DFT results

When Al7InN4P4 in Cm, #8 is calculated with DFT (PBE), the unit cell volume is 499.9 Å³, the number of atoms in the cell is 32 and the volume per atom is 15.62 Å³.
When C2H6Cd in P21/c, #14 is calculated with rVV10, the unit cell volume (Z = 2) is 188.2 Å³.
We ran DFT (r2SCAN) on Mg2LaSi2 in P4/mmm, #123 and found that its unit cell volume (Z = 1) is 108.6 Å³.
We ran rigid-ion Morse (force field) on TiO2(B) in C2/m (remark: doubtful: it relaxed to a cell whose proportions differ from the given one's by over 8%) and found that its unit cell volume is 294.1 Å³, its number of formula units Z is 8 and its volume per atom is 12.25 Å³.
We ran r2SCAN+rVV10 on Mg2Be3Te5 in P21, #4 and found that its unit cell volume is 528.0 Å³ and its number of formula units Z is 2.
When YTaO4 in Cmmm is calculated with DFT (r2SCAN), the unit cell volume (12 atoms) is 159.4 Å³.
We ran HSEsol on Au3CuSn3 in R-3, #148 and found that its unit cell volume (hexagonal axes, 42 atoms) is 893.6 Å³.
We ran SevenNet-l3i5 (machine-learned potential) on Fe5Ni6Ge in Immm, #71 and found that its unit cell volume (Z = 2) is 277.5 Å³.
When Ca2MnSn2O7 in P-421m, #113 is calculated with PBE+U, the unit cell volume (24 atoms) is 419.5 Å³.
We ran DFT (PBEsol) on WRuN in P4/nmm, #129 and found that its unit cell volume (6 atoms) is 68.25 Å³.
We ran DFT-LDA on LiCu2P2 in I4/mmm, #139 and found that its unit cell volume (10 atoms) is 135.8 Å³ and its volume per atom is 13.58 Å³.
When MgPbSn2Te4 in P2/m is calculated with PET-OMAD-S (machine-learned potential), the unit cell volume (8 atoms) is 243.9 Å³.
When CsNbN2 in I-42d, #122 is calculated with DFT (r2SCAN), the unit cell volume is 338.9 Å³ and the number of atoms in the cell is 16.
When VMo2Mn6Ni3 in R-3m, #166 is calculated with DFT (PBE), the unit cell volume (hexagonal axes) is 432.0 Å³ and the number of formula units Z is 3.
When GeNbCl6F2 in C2/m, #12 is calculated with r2SCAN+rVV10, the unit cell volume (Z = 4) is 990.0 Å³.
We ran hybrid DFT (HSE06) on Mg6HgSe3Te4 in R3m, #160 and found that its unit cell volume (hexagonal axes) is 1292 Å³ and its number of atoms in the cell is 42.
We ran hybrid DFT (HSE06) on Sr3Mg3In2Ga in P-62m and found that its unit cell volume is 269.5 Å³ and its number of formula units Z is 1.
We ran DFT (PBE) on Cd3Zn2S3Se2 in Cm and found that its unit cell volume is 503.7 Å³ and its number of formula units Z is 2.
When ZrWSi2 in Pmmm, #47 is calculated with r2SCAN+rVV10, the unit cell volume (4 atoms) is 63.49 Å³ and the volume per atom is 15.87 Å³.
When LiBi(CO3)2 in Pmn21, #31 is calculated with DFT (r2SCAN), the unit cell volume (Z = 2) is 224.4 Å³ and the volume per atom is 11.22 Å³.
When LiVO3 in Cm is calculated with DFT (PBEsol), the unit cell volume (10 atoms) is 152.6 Å³.
When Ca3YLu2Ir6 in Cmmm, #65 is calculated with HSE12, the unit cell volume is 461.1 Å³, the number of formula units Z is 2 and the volume per atom is 19.21 Å³.
When La3Ti3Al2C2 in Fmmm, #69 is calculated with SCAN, the unit cell volume (Z = 4) is 832.1 Å³.
We ran TM on Si2GeSn in R-3m, #166 and found that its unit cell volume (hexagonal axes) is 571.7 Å³, its number of formula units Z is 6 and its volume per atom is 23.82 Å³.
When SrCuAs in P-6m2 is calculated with DFT (r2SCAN), the unit cell volume is 67.32 Å³ and the number of formula units Z is 1.
When Cs2Ni3S4 in Fmmm, #69 is calculated with PET-OMat-S (machine-learned potential), the unit cell volume (Z = 4) is 901.8 Å³.
We ran AFQMC on antifluorite potassium oxide and found that its unit cell volume is 259.4 Å³ and its number of atoms in the cell is 12.
We ran PET-MAD-S 1.6 (machine-learned potential) on zinc-blende indium phosphide in F-43m, #216 and found that its unit cell volume (8 atoms) is 205.8 Å³ and its volume per atom is 25.72 Å³.
When Mg4Mn2HfO8 in I4/mmm is calculated with r2SCAN+U, the unit cell volume is 331.2 Å³ and the number of formula units Z is 2.
We ran hybrid DFT (HSE06) on BeGeAs2 in I-42d, #122 and found that its unit cell volume is 315.5 Å³ and its number of atoms in the cell is 16.
We ran SevenNet-l3i5 (machine-learned potential) on Mg3LaZr2 in P4/mmm, #123 and found that its unit cell volume is 148.0 Å³, its number of formula units Z is 1 and its volume per atom is 24.66 Å³.
When Ta2C (tantalum hemicarbide) in R-3m, #166 is calculated with hybrid DFT (HSE06), the unit cell volume (hexagonal axes, Z = 3) is 124.7 Å³.